[BEEF-vdW] Cu3HgCo4S8 (R-3m) (remark: doubtful: it includes the strain energy of another functional's geometry): formation energy referenced to the R-3m phases of HgCoS2 and CuCoS2 = 20.06 meV per atom